Computed values

At the r²SCAN level, Cs3Na2LaF9 [P-3m1] shows a total magnetic moment per atom of 0.07 μB/atom.